DFT results

According to r2SCAN+D3, Ge₂₂Si₁₁Te₆₇ glass (remark: a learned potential made the glass) has an energy of formation (E_form) of 0.042 eV atom⁻¹.
According to HSE, KMn₃O₆ (Cmcm, No. 63) has a bulk modulus K at the HSE06 level of 65 GPa, a shear modulus (HSE06) of 35 GPa and a Young's modulus E from the HSE06 hybrid functional of 90 GPa.
At the r2SCAN+rVV10 level, C6H14N2O10 (P-1) shows an electron band mass of 6.00 m₀.
At the r2SCAN+U level, MgVF₆ (P1̄, No. 2) shows a C45 of -1.1 GPa, a C46 of 2.7 GPa and a C56 of -22.2 GPa.
At the HSE06 + SOC level, the In₀.₂₅Ga₀.₇₅As₀.₀₆₂₅Sb₀.₉₃₇₅/AlAsSb (Sb content 62.5%) heterojunction (substrate: GaSb(001)) shows a conduction band offset of AlAs₀.₃₇₅Sb₀.₆₂₅ with respect to In₀.₂₅Ga₀.₇₅As₀.₀₆₂₅Sb₀.₉₃₇₅ of 0.379 eV, a valence band offset of In₀.₂₅Ga₀.₇₅As₀.₀₆₂₅Sb₀.₉₃₇₅ with respect to AlAs₀.₃₇₅Sb₀.₆₂₅ of 0.602 eV, a calculated E_g(In₀.₂₅Ga₀.₇₅As₀.₀₆₂₅Sb₀.₉₃₇₅) of 0.345 eV and a calculated E_g(AlAs₀.₃₇₅Sb₀.₆₂₅) of 1.33 eV.
According to r2SCAN+U+rVV10, CrBr₂ (C2/m, No. 12) (at T = 300 K) has a median phonon MFP for thermal transport of 20 nm, a median heat-carrier speed of 2.0 km s⁻¹ and a median τ_ph (heat carriers) of 9.0 ps.
At the rMS-RPBEl level, a nanosheet of ordered GeSe₀.₅Te₀.₅ shows a hole effective mass m_h* harmonically averaged over directions of 0.116 m₀.
According to r²SCAN, Ni₃Ga (I4/mmm, No. 139) has a density of electronic states g(E) within roughly 0.2 eV on either side of the Fermi level of 1.322 states/eV per atom, an average v_F of 1.818 10⁵ m/s, a ħω_p (directional average) of 4.461 eV, a bare in-plane plasma frequency ω_p,ab of 3.884 eV, a c-axis unscreened plasma energy of 5.435 eV and a bulk resistivity × MFP, directional mean of 8.393 10⁻¹⁶ Ω m².
At the r²SCAN level, Ba₂Cu₃Ge₅ (Ibam, No. 72) shows an unscreened plasma frequency of 3.46 eV, an RMS Fermi velocity of 5.45 ×10⁵ m/s, a product of electrical resistivity ρ and carrier mean free path λ of 24.5 ×10⁻¹⁶ Ω m², a lowest Drude plasma frequency of 2.71 eV, a maximum plasma frequency of 3.93 eV and a resistivity scaling figure of merit ρλ for the best axis of 18.6 ×10⁻¹⁶ Ω m².
At the r2SCAN with HSE06 band edges level, a missing Ti atom (VTi) in Ca₄TiN₄ (P1̄, No. 2) (growth conditions giving the lowest defect formation energy) shows a defect formation energy at the valence band maximum (q = +4) of 0.43 eV, a defect formation energy at the valence band maximum (q = +3) of 1.13 eV, a defect formation energy at the valence band maximum (q = +2) of 1.94 eV, a defect formation energy at the valence band maximum (q = +1) of 2.98 eV, a defect formation energy at the valence band maximum (q = -1) of 6.29 eV and a defect formation energy at the valence band maximum (q = -2) of 8.08 eV.
At the r²SCAN level, Ba2Sr2Sn15 (R-3m) shows an E_f of -0.25 eV atom⁻¹.
At the r²SCAN level, PbBAsO₅ (P3₁, No. 144) shows a Fröhlich α (electrons) of 3.79, a polaron binding energy for electrons of 170 meV, a polaronic electron mass of 2.0 m₀, a hole Fröhlich coupling constant of 7.56 and an average ħω_LO of 42 meV.
At the r²SCAN level, Ag2HgGeS4 (I-42m) shows an α_V/3 at 100 K of 0.5 ×10⁻⁶ K⁻¹, an α_V/3 at 200 K of 3.8 ×10⁻⁶ K⁻¹, an α_V/3 at 300 K of 4.9 ×10⁻⁶ K⁻¹, an α_V/3 at 400 K of 5.3 ×10⁻⁶ K⁻¹, an α_V/3 at 500 K of 5.5 ×10⁻⁶ K⁻¹ and an α_V/3 at 700 K of 5.7 ×10⁻⁶ K⁻¹.
At the r2SCAN+rVV10 level, Rb₂MnCrS₄ (Fddd, No. 70) shows a volume of 27.1 Å³ per atom.
According to r2SCAN+U shifted to the HSE06 gap, Fr3MoF8 (I-42m) has an index of refraction at 589 nm for light polarized perpendicular to the c-axis of 1.66 and an index of refraction along c at a wavelength of 589 nm of 1.68.
According to r²SCAN, ordered Ba₀.₅Sr₀.₅Hf₀.₅Zr₀.₅O₃ (P2₁, No. 4) has a calculated E_g (nonpolar reference) of 4.17 eV.
At the MACE-MPA-0 (machine-learned potential) level, PdRh₂PtAg₂ (C2/m, No. 12) shows a volume of 15.8 Å³ per atom.
At the r2SCAN+rVV10 level, GeSb₄Te₆S (P3̄m1, No. 164) shows a minimum antimony–sulfur bond distance d_min of 2.93 Å, a minimum germanium–tellurium bond distance d_min of 2.96 Å and a minimum antimony–tellurium bond distance d_min of 2.98 Å.
According to HSE, Sc₃MoN₄ (C2, No. 5) has a calculated smallest direct gap of 1.02 eV.
According to HSE, substitutional Ta on the Si site (TaSi) in Si₄₀N₄₀O₂₀ glass (mean value for the sites sampled) (remark: this method failed its lab check in oxides; a learned potential made the glass) has an Anderson effective correlation energy U for the 0 charge state of 0.91 eV.
At the r²SCAN level, ordered TiGa₀.₂Al₀.₈ (P4/mmm, No. 123) shows a B_0 of 123 GPa.
At the PET-OMAD-S (machine-learned potential) level, Mg₄IrCuSn₂ (P6̄m2, No. 187) shows a lowest Γ-point phonon frequency excluding acoustic modes (imaginary reported as negative) of 59.04 cm^-1.
At the r²SCAN level, B19 VPt (Pmma, No. 51) shows a mass per unit volume of 14.25 g cm⁻³, a formation energy with respect to competing phases of -113 meV atom⁻¹, a crystal binding energy relative to isolated atoms of 5.85 eV atom⁻¹ and an electronic density of states at the Fermi level N(E_F) of 0.48 per eV per atom.
At the vdW-DF-cx level, Cd2AlBiO6 (R3) shows a lowest Γ-point phonon frequency excluding acoustic modes (imaginary reported as negative) of 86.97 cm^-1.
According to r²SCAN, CaMg₂N₂ (P3̄m1, No. 164) (at T = 600 K) has a κ_L along a of 7.8 W/(m K), a lattice thermal conductivity along the b axis of 7.8 W/(m K) and a κ_L,c of 6.2 W/(m K).
According to r²SCAN, Rh2O3(II)-type In₂O₃ ((001) biaxial strain, ε = +3%) has a low-frequency dielectric constant of 15.4.
At the r²SCAN level, the AlGaN₂ (0001̄)–NiSb interface shows an interfacial energy of 2.01 J m⁻².
At the GGA-PBEsol level, Ta₂NiIrPt₂Zn₂ (C222, No. 21) shows a lowest Γ-point phonon frequency excluding acoustic modes (imaginary reported as negative) of 68.20 cm^-1.
According to HSE, Sr₃As₂ (I4̄2d, No. 122) has a calculated bandgap energy of 0.48 eV.
At the r2SCAN+rVV10 level, Na3Mn2Te4 (C2/c) shows a volume of 29.2 Å³ per atom.
According to HSE06+BSE, Bi₂O₃ (R3m, No. 160) has a binding energy of the lowest Q = 0 exciton of 0.440 eV, an E_X (lowest bright state) of 3.302 eV and a n at 589 nm including e–h interaction of 2.614. When Bi2O3 (cubic) is measured, the refractive index is 2.42 (at 589 nm).
At the GGA-PBEsol level, VFe₂Al (Fm3̄m, No. 225) shows a density of electronic states g(E) within roughly 0.2 eV on either side of the Fermi level of 0.105 states/eV per atom.